Computed values

We ran r2SCAN and r2SCAN+rVV10 on tetragonal AgCd2InSe4 (I-42m) and found that its highest LO frequency of the IR-active modes is 224 cm^-1.

We ran r2SCAN+U and HSE06 on monoclinic BaMoF5 (C2/c) and found that its highest LO frequency of the IR-active modes is 597 cm^-1.